Calculated properties

Calculations on orthorhombic Cs₇BiTe (Amm2) with rev-vdW-DF2 yield an exfoliation energy of 12.2 meV/Å².